YFe (P63/mmc)
functional: PET-OMat-S (machine-learned potential)
lowest optical phonon at the zone centre (negative if imaginary): 52.91 cm⁻¹

V3Mn (P4/mmm)
functional: r2SCAN
lowest optical phonon at the zone centre (negative if imaginary): 190.6 cm⁻¹

Co4PtAl5 (P4/mmm), +1.12% shear deformation between [110] and [001]
functional: MACE-MPA-0 (machine-learned potential)
lowest optical phonon at the zone centre (negative if imaginary): 66.99 cm⁻¹

Hg3SnSeTe3 (P4/mmm)
functional: r2SCAN
lowest optical phonon at the zone centre (negative if imaginary): -25.67 cm⁻¹

BaSrAgBi (F-43m), at p = 4 GPa
functional: BLYP
lowest optical phonon at the zone centre (negative if imaginary): 65.08 cm⁻¹

RbNbCl6 (R-3), at p = 8 GPa
functional: PBEsol
lowest optical phonon at the zone centre (negative if imaginary): 89.58 cm⁻¹
mean electronic relative permittivity: 5.317
long-wavelength refractive index (mean over directions): 2.306
birefringence (extraordinary less ordinary index): -0.005

NbTi2Ru (P4/mmm)
functional: PBEsol
lowest optical phonon at the zone centre (negative if imaginary): 148.2 cm⁻¹
resistivity from phonons at 300 K (in the basal plane): 23.30 μΩ cm
resistivity from phonons at 300 K (along c): 42.89 μΩ cm
electron-phonon coupling constant λ: 0.808
electrons' mean free path at 300 K: 3.656 nm

Zn4SSe3 (Cm), (001) in-plane biaxial strain of -1.5%, no out-of-plane cell relaxation
functional: PBEsol
lowest optical phonon at the zone centre (negative if imaginary): 51.64 cm⁻¹
mean electronic relative permittivity: 7.039
long-wavelength refractive index (mean over directions): 2.653

CoPt (P4/nmm)
functional: r2SCAN
lowest optical phonon at the zone centre (negative if imaginary): 82.54 cm⁻¹

InAuSb2 (Pmm2)
functional: HSE12s+SOC
remark: doubtful: the cells may differ in a second way, such as a distortion that only some of them made, so their differences needn't come from the stated change
lowest optical phonon at the zone centre (negative if imaginary): 43.32 cm⁻¹

In2S3 (R-3c), -0.5% biaxial strain in the (10-10) plane
functional: PBEsol
lowest optical phonon at the zone centre (negative if imaginary): 62.24 cm⁻¹

NaBaHgBi (F-43m)
functional: PET-MAD-S 1.6 (machine-learned potential)
lowest optical phonon at the zone centre (negative if imaginary): 40.45 cm⁻¹

ZnCdSn2P3As (P1), ε_biax = -1% in the (001) plane
functional: MACE-MPA-0 (machine-learned potential)
lowest optical phonon at the zone centre (negative if imaginary): 58.60 cm⁻¹

AuCu5Ga2 (I4/mmm)
functional: MACE-MPA-0 (machine-learned potential)
lowest optical phonon at the zone centre (negative if imaginary): 62.34 cm⁻¹

Ru4RhPt (P-6m2)
functional: PBEsol
lowest optical phonon at the zone centre (negative if imaginary): 72.19 cm⁻¹
resistivity from phonons at 300 K (in the basal plane): 10.15 μΩ cm
resistivity from phonons at 300 K (along c): 15.16 μΩ cm
electron-phonon coupling constant λ: 0.492
electrons' mean free path at 300 K: 5.248 nm

Cu2Ga2SO3 (Cm)
functional: PBEsol
lowest optical phonon at the zone centre (negative if imaginary): 70.08 cm⁻¹

ZnHfN2 (R-3m)
functional: HSE06
lowest optical phonon at the zone centre (negative if imaginary): 61.18 cm⁻¹

HgCd3Se3Te (P3m1)
functional: Stillinger-Weber (force field)
lowest optical phonon at the zone centre (negative if imaginary): 36.62 cm⁻¹

SnSiO4 (Cmmm)
functional: r2SCAN
lowest optical phonon at the zone centre (negative if imaginary): 149.3 cm⁻¹
mean lattice thermal conductivity at 300 K: 30.95 W/(m K)
mean lattice thermal conductivity at 300 K with a single isotope of each element: 32.23 W/(m K)

Na2CuGaF6 (C2/m)
functional: r2SCAN
lowest optical phonon at the zone centre (negative if imaginary): 16.35 cm⁻¹
mean electronic relative permittivity: 2.099
long-wavelength refractive index (mean over directions): 1.449

aluminium diboride (P6/mmm)
functional: r2SCAN
lowest optical phonon at the zone centre (negative if imaginary): 302.0 cm⁻¹

KAlS2 (I-42d)
functional: r2SCAN
lowest optical phonon at the zone centre (negative if imaginary): 72.62 cm⁻¹
mean electronic relative permittivity: 3.703
long-wavelength refractive index (mean over directions): 1.924
birefringence (extraordinary less ordinary index): -0.050

A15 Cr3Ge, ε_biax = -1% in the (001) plane
functional: r2SCAN
lowest optical phonon at the zone centre (negative if imaginary): 159.1 cm⁻¹

α-WSnO4, (001) in-plane biaxial strain of +1.5%, no out-of-plane cell relaxation
functional: r2SCAN
lowest optical phonon at the zone centre (negative if imaginary): -36.43 cm⁻¹

AlB2-type chromium diboride
functional: HSE06
lowest optical phonon at the zone centre (negative if imaginary): 424.5 cm⁻¹

CsVTe3 (C2221), on the lattice of CsVSe3
functional: r2SCAN
lowest optical phonon at the zone centre (negative if imaginary): 40.03 cm⁻¹

Sr2Ni3P4 (P-4m2)
functional: PBEsol
lowest optical phonon at the zone centre (negative if imaginary): 113.1 cm⁻¹
resistivity from phonons at 300 K (in the basal plane): 27.48 μΩ cm
resistivity from phonons at 300 K (along c): 28.01 μΩ cm
electron-phonon coupling constant λ: 0.376
electrons' mean free path at 300 K: 5.622 nm

Hf2WAl3 (R-3m), +1.5% axial strain in the [0001] direction
functional: HSE06
lowest optical phonon at the zone centre (negative if imaginary): 105.5 cm⁻¹

HfPdNiAl (F-43m)
functional: HSE06
lowest optical phonon at the zone centre (negative if imaginary): 67.09 cm⁻¹

potassium metaaluminate (Pna2_1), constrained to the AgAlO2 lattice
functional: HSE06
lowest optical phonon at the zone centre (negative if imaginary): -79.51 cm⁻¹

Pb3SnSeTe3 (P4/mmm), ε_biax = +3% in the (001) plane
functional: r2SCAN
lowest optical phonon at the zone centre (negative if imaginary): -71.10 cm⁻¹

EuScZn4 (Pmmm)
functional: r2SCAN
lowest optical phonon at the zone centre (negative if imaginary): 91.80 cm⁻¹